When monoclinic TaNbC₂ (C2/m, No. 12) is calculated with PET-OMat-S (machine-learned potential), the unit cell volume is 272.2 Å³, the number of formula units Z is 6 and the volume per atom is 11.34 Å³. We ran GGA-PBEsol on tetragonal Fe₃CoMnNi (P4mm, No. 99) (remark: doubtful) and found that its unit cell volume is 62.96 Å³, its number of formula units Z is 1 and its volume per atom is 10.49 Å³. We ran r2SCAN+rVV10 on monoclinic Cs₄CdAs₁₄ (P2₁/c, No. 14) and found that its unit cell volume is 2547 Å³ and its number of atoms in the cell is 76. We ran r²SCAN on trigonal GeSi₇O₁₆ (P3₁21, No. 152) and found that its unit cell volume is 915.8 Å³, its number of formula units Z is 3 and its volume per atom is 12.72 Å³. We ran GGA-PBEsol on orthorhombic ZrTiTaGe₂ (Cmmm, No. 65) and found that its unit cell volume (20 atoms) is 337.1 Å³ and its volume per atom is 16.86 Å³. When InYAl4N6 (P3m1) is calculated with PET-MAD-S 1.6 (machine-learned potential), the unit cell volume (12 atoms) is 149.2 Å³ and the volume per atom is 12.44 Å³. We ran r2SCAN+rVV10 on monoclinic KGaBr₃ (P2₁/m, No. 11) and found that its unit cell volume is 727.8 Å³ and its number of atoms in the cell is 20. We ran r2SCAN+rVV10 on hexagonal Al₂GeSb₂ (P6₃/mmc, No. 194) and found that its unit cell volume is 261.4 Å³ and its number of atoms in the cell is 10. When monoclinic PdGeTe₄ (P2/m, No. 10) is calculated with vdW-DF-cx, the unit cell volume is 161.0 Å³ and the number of atoms in the cell is 6. When Ge4SeTe3 (Pm) is calculated with GGA-PBEsol, the unit cell volume is 201.6 Å³, the number of atoms in the cell is 8 and the volume per atom is 25.20 Å³. When orthorhombic ZrSi₂CGe₂ (Imm2, No. 44) is calculated with BEEF-vdW, the unit cell volume (Z = 2) is 229.8 Å³. We ran GGA-PBEsol on LaGe (Cmcm) and found that its unit cell volume is 412.3 Å³ and its number of atoms in the cell is 16. We ran r2SCAN+rVV10 on triclinic LiCu₄Mg₉BeAl₅Te₂₀ (P1, No. 1) and found that its unit cell volume is 1189 Å³ and its number of atoms in the cell is 40. We ran r²SCAN on LiMnCrSe2 (P-4m2) and found that its unit cell volume is 106.9 Å³ and its number of atoms in the cell is 5. We ran PET-OMat-S (machine-learned potential) on monoclinic ordered PtGe₀.₅Si₀.₅ (P2₁/m, No. 11) and found that its unit cell volume (8 atoms) is 128.8 Å³ and its volume per atom is 16.10 Å³. When monoclinic InAu₂Bi (Cm, No. 8) is calculated with r²SCAN, the unit cell volume is 195.8 Å³ and the number of formula units Z is 2. When trigonal SrFeRuO₆ (P3̄1m, No. 162) is calculated with r²SCAN, the unit cell volume is 236.3 Å³ and the number of formula units Z is 2. We ran GGA-PBEsol on tetragonal Hf₂PbSiO₈ (I4̄m2, No. 119) and found that its unit cell volume (Z = 2) is 293.8 Å³ and its volume per atom is 12.24 Å³. When orthorhombic Sc₂YN₃ (Pmmn, No. 59) is calculated with GGA-PBEsol, the unit cell volume is 146.9 Å³ and the number of atoms in the cell is 12. We ran MACE-MPA-0 (machine-learned potential) on SnPbCd6Se6Te2 (Pm) and found that its unit cell volume (16 atoms) is 418.3 Å³ and its volume per atom is 26.14 Å³. We ran HSEsol on orthorhombic Ta₂TiMo₉ (Immm, No. 71) and found that its unit cell volume is 371.3 Å³ and its number of formula units Z is 2. We ran r²SCAN on Eu2H3Cl (P-3m1) and found that its unit cell volume (Z = 1) is 94.56 Å³. When Li2CdBr4 (P-42m) is calculated with r2SCAN+D3(BJ)-ATM, the unit cell volume (7 atoms) is 197.7 Å³. We ran optB88-vdW on hexagonal CaZnSn (P6₃/mmc, No. 194) and found that its unit cell volume (Z = 2) is 148.4 Å³.